First-principles data

Crystal	Space group	Method	Remark	Result
Hf₆CN₅	C2/m	r2SCAN meta-GGA	-	total magnetic moment per formula unit 0.00 μB
Ca₂SnBr₆	R-3m	r2SCAN+rVV10	-	total magnetic moment per formula unit 0.00 μB
Cs2K4Au3S2	Immm	DFT-LDA	-	net moment per formula unit 0.00 μB
Ba₁₁Sb₄Se₅	C2/m	r2SCAN meta-GGA	-	total spin moment 0.00 μB per formula unit
Co2PdNi4	C2/m	DFT (PBEsol)	another spin order may be lower	magnetic moment 6.42 μB per formula unit
TiFe₂C	P4/nmm	r2SCAN+rVV10	-	magnetic moment 5.1 μB/formula unit
Cu₂Ga₂TeSe₃	C2	r2SCAN meta-GGA	-	net magnetic moment 0.00 μB per formula unit
Li₄RhH₄	I4/m	r2SCAN meta-GGA	-	total spin moment 0.00 μB/formula unit